Simulation summary

With r²SCAN+rVV10, we obtain for Ba₂MgSb₄Zn (I4̄m2) a quadrupole coupling size (Mg) of 1.81 MHz, a highest NQR line (Mg) of 0.543 MHz and a field gradient Vzz (Zn) of -0.01 ×10²¹ V/m².